First-principles data

Within r²SCAN+rVV10, amorphous 61.4HfO2·13.6Nb2O5·25ZrO2 (remark: a learned potential made the glass) is found to have a vibrational entropy S_vib at room temperature of 2.36 k_B per atom and a ZPVE of 69.2 meV/atom.
Within r²SCAN+rVV10, amorphous In46Ga28Zn20Zr6 oxide (remark: a learned potential made the glass) is found to have a vibrational entropy S_vib at room temperature of 2.62 k_B per atom and a ZPVE of 62.8 meV/atom.
Within r²SCAN+rVV10, a-(In2O3)0.439(ZnO)0.561 (remark: a learned potential made the glass) is found to have a vibrational entropy S_vib at room temperature of 2.77 k_B per atom and a ZPVE of 58.5 meV/atom.
Within r²SCAN+rVV10, amorphous Hf73Si27 oxynitride with 48% N (remark: a learned potential made the glass) is found to have a vibrational entropy S_vib at room temperature of 2.24 k_B per atom and a ZPVE of 78.4 meV/atom.
Within r²SCAN+rVV10, amorphous 67.9HfO2·21.2Al2O3·10.9SiO2 (remark: a learned potential made the glass) is found to have a vibrational entropy S_vib at room temperature of 2.10 k_B per atom and a ZPVE of 78.3 meV/atom.
a-Al0.74Si0.18Ba0.08O0.874N0.45 was studied in r²SCAN+rVV10 (remark: a learned potential made the glass), where its vibrational entropy S_vib at room temperature equals 1.68 k_B per atom and its ZPVE equals 92.2 meV/atom.
amorphous 75SiO2·19Al2O3·6CaO was studied in r²SCAN+rVV10 (remark: a learned potential made the glass), where its vibrational entropy S_vib at room temperature equals 1.76 k_B per atom and its ZPVE equals 99.0 meV/atom.
Within r²SCAN+rVV10, amorphous 83.7HfO2·16.3Al2O3 (remark: a learned potential made the glass) is found to have a vibrational entropy S_vib at room temperature of 2.21 k_B per atom and a ZPVE of 73.3 meV/atom.